DFT results

Task: estimate the rVV10 result for C8H10N2 in #14.
Answer: volume of the unit cell (40 atoms) 342.5 Å³

Task: estimate the HSEsol result for TaCo3 in #139 (remark: doubtful: a missing or small moment may come from starting with too little spin, or none).
Answer: unit cell volume (16 atoms) 181.1 Å³

Q: What does PBEsol give for Sn6GeSi3 in #160?
A: The volume of the conventional unit cell (hexagonal axes) is 862.1 Å³ and the number of formula units Z is 3.

Task: estimate the PET-OMat-S+D3(BJ) (machine-learned potential) result for vacancy-ordered double perovskite Rb2SnBr6 in #225.
Answer: volume of the unit cell 1227 Å³, number of atoms in the cell 36 and volume per atom 34.09 Å³

Task: estimate the MS-PBEl result for Nb2WRh3Al6 in #65.
Answer: cell volume V (24 atoms) 353.2 Å³

Q: What does MACE-MPA-0 (machine-learned potential) give for NaSn3 in #221?
A: The unit cell volume (Z = 1) is 106.3 Å³.

Q: What does PBEsol give for h-YMnO3 in #185?
A: The cell volume V (Z = 6) is 362.1 Å³.

Q: What does r²SCAN give for FeCoGe2 in #162?
A: The unit cell volume (Z = 18) is 1014 Å³ and the volume per atom is 14.08 Å³.

Task: estimate the optB88-vdW result for TiIrPtAu in #47.
Answer: unit cell volume 62.65 Å³, number of formula units Z 1 and volume per atom 15.66 Å³

Task: estimate the HSE06 result for Ba2Ca(BO3)2 in #12.
Answer: cell volume V (Z = 2) 306.2 Å³

Q: What does r²SCAN give for ScAu2 in I4/mmm?
A: The volume of the conventional unit cell (6 atoms) is 109.9 Å³.

Task: estimate the MACE-MPA-0 (machine-learned potential) result for LiAuSn in #194.
Answer: volume of the conventional unit cell (Z = 2) 117.8 Å³

Q: What does r²SCAN give for NbAlCo2 in I-4m2?
A: The unit cell volume (Z = 2) is 103.0 Å³.

Task: estimate the PBEsol result for Mo2CoNiSi2 in R-3m.
Answer: cell volume V (hexagonal axes, Z = 3) 255.9 Å³

Task: estimate the r²SCAN result for RbScS2 in #160.
Answer: unit-cell volume (hexagonal axes) 293.1 Å³ and number of formula units Z 3

Task: estimate the r²SCAN result for SrTaAsO6 in #188.
Answer: unit cell volume (18 atoms) 243.9 Å³